DFT results

* L12 Zr<sub>3</sub>In: r2SCAN highest phonon frequency ω<sub>max</sub> 194 1/cm, average phonon wavenumber 137 1/cm, θ<sub>D</sub> (from mean phonon frequency) 262 K, largest gap in the phonon spectrum 0 1/cm, vibrational energy at 0 K 25.4 meV atom⁻¹, isochoric specific heat capacity (298 K) 0.247 J/(g K)
* TiAgZn<sub>6</sub> (Amm2, #38): r2SCAN magnetic moment 0.00 Bohr magnetons per atom
* BaMg<sub>2</sub>(AsO<sub>4</sub>)<sub>2</sub> (R-3, #148), neutral V<sub>O</sub>: r2SCAN change in net magnetic moment per vacancy 0.00 μB
* Na<sub>2</sub>RhF<sub>6</sub> (P4<sub>2</sub>/mnm, #136): HSE06 calculated minimum direct band gap 2.41 eV